C8H12ClCu (P-1) was studied in r2SCAN+rVV10, where its enthalpy of formation equals -0.09 eV per atom.
PaPu4O10 (I4/m) was studied in r2SCAN, where its enthalpy of formation equals -3.72 eV per atom.
Within r2SCAN+rVV10, C6H16F4N2Si (P2_1) is found to have an enthalpy of formation of -0.74 eV per atom.
Within HSE06, Au5GeSb (P4/mmm) (remark: doubtful: it includes the strain energy of another functional's geometry) is found to have an enthalpy of formation of 0.07 eV per atom.
Within r2SCAN, CoSi (cobalt monosilicide) (C2/m) is found to have an enthalpy of formation of -0.39 eV per atom. Experimentally, CoSi (P213) has a formation enthalpy of -100 kJ/mol (298 K).
Within r2SCAN, AgMgSc4 (P4/mmm) is found to have an enthalpy of formation of -0.09 eV per atom.
ZnNi2La2 (C2/c) was studied in r2SCAN, where its enthalpy of formation equals -0.32 eV per atom.
Ti4Nd2O11 (C2/c) was studied in r2SCAN, where its enthalpy of formation equals -3.51 eV per atom.
Within mBEEF, K2SiH6 (potassium hexahydridosilicate) (Fm-3m) is found to have an enthalpy of formation of -0.25 eV per atom.
Within r2SCAN, SrCu2Zn5 (Immm) is found to have an enthalpy of formation of -0.14 eV per atom.
Within r2SCAN, Bi4Pb7Se13 (C2/m) is found to have an enthalpy of formation of -0.57 eV per atom.
InY3O6 (R3) was studied in r2SCAN, where its enthalpy of formation equals -3.32 eV per atom.
Within r2SCAN, AuNi3Ca2Ge4 (P-4m2) is found to have an enthalpy of formation of -0.50 eV per atom.
Within r2SCAN, OsRuReB6 (Ama2) is found to have an enthalpy of formation of -0.35 eV per atom.
Within r2SCAN, NiPt4Co2Fe (P2/m) (remark: doubtful: it includes the strain energy of another functional's geometry) is found to have an enthalpy of formation of -0.19 eV per atom.
HgO (mercury(II) oxide) (P4_1) was studied in r2SCAN+D4, where its enthalpy of formation equals -0.37 eV per atom. As measured, HgO (red, Pnma) has a formation enthalpy of -90.8 kJ/mol (298.15 K).